Computed values

compound; space group; method; spin moment of Mn [μB]; lab value
β-MnS; -; BLYP; 3.91; ordered moment = 5 μB (β, zinc blende, for Mn)
rock-salt MnO; Fm-3m; r²SCAN0; 4.29; ordered moment = 5 μB (for Mn, neutron diffraction)